Computed values

Calculations on VGdO4 in #141 with r2SCAN meta-GGA (remark: other calculations of this phase find no net moment) yield a total magnetic moment of 7.00 μB per formula unit. Calculations on Cu4RbBr5 in #216 with HSEsol yield a total magnetic moment of 0.00 μB per formula unit. Calculations on Ga3Fe4Ge in #123 with GGA-PBEsol (remark: another spin order may be lower) yield a magnetic moment of 1.61 μB/formula unit. Calculations on RuCoFeP in #129 with r2SCAN meta-GGA (remark: the magnetic order is undecided) yield a total magnetic moment of 0.00 μB per formula unit. With r²SCAN+U, we obtain for MoCuK2F6 in #164 a total magnetic moment of 0.00 μB per formula unit. Calculations on Ni2SbAs in #59 with r2SCAN meta-GGA yield a net moment of 0.00 μB/formula unit. With r2SCAN meta-GGA, we obtain for PtIr2Ni3Ta2 in #11 a total magnetic moment per formula unit of 0.00 μB. Calculations on Ba2CdTe3 in Pnma with r²SCAN+rVV10 yield a magnetic moment of 0.00 μB/formula unit. With r2SCAN meta-GGA, we obtain for InRu5Sc6 in #71 a magnetic moment of 0.00 μB/formula unit. Calculations on Au2Co2Mo in #164 with HSE06 hybrid DFT (remark: another spin order may be lower) yield a magnetic moment of 4.09 μB per formula unit. Calculations on Ca2GaSi3 in R3m with r2SCAN meta-GGA yield a total spin moment per formula unit of 0.00 μB. Calculations on V2BiGdO8 in #119 with HSE06 hybrid DFT (remark: the magnetic order is undecided) yield a net magnetic moment of 7.00 μB/formula unit.